Simulation summary

| formula | symmetry | functional | cell volume V [Å³] | number of formula units Z |
|---|---|---|---|---|
| SrIn2O4 | Pnma | vdW-DF3-opt2 | 374.6 | 4 |